| Formula | Symmetry | Case | Method | Result |
|---|---|---|---|---|
| monoclinic Am1 O6 Sr2 Yb1 | P21/c | - | DFT (r2SCAN) | average partial charge on strontium by Bader partitioning 1.61 e; average partial charge on ytterbium by Bader partitioning 2.13 e; average partial charge on americium by Bader partitioning 2.40 e; average partial charge on oxygen by Bader partitioning -1.29 e |
| (100) Ruddlesden–Popper La4Co3O10 surface | P21/c | terminated by O over La | DFT (r2SCAN) | work function 2.7 eV |